DFT results

Crystal & Space group & Functional & Result \\
\hline
PdPtBi4 & P4/mmm & r2SCAN+rVV10 & average QTAIM charge of Pd -0.54 e; average QTAIM charge of Pt -0.91 e; average QTAIM charge of Bi 0.36 e \\
La6FeBi2 & P-62m & r2SCAN+rVV10 & average QTAIM charge of La 0.85 e; average QTAIM charge of Fe -1.63 e; average QTAIM charge of Bi -1.74 e \\
HfNiZnAl & F-43m & DFT-r2SCAN & average QTAIM charge of Hf 1.40 e; average QTAIM charge of Ni -1.49 e; average QTAIM charge of Zn -0.94 e; average QTAIM charge of Al 1.03 e \\
Ta4NbRu5 & P4/mmm & DFT-r2SCAN & average QTAIM charge of Ta 1.23 e; average QTAIM charge of Nb 1.01 e; average QTAIM charge of Ru -1.19 e \\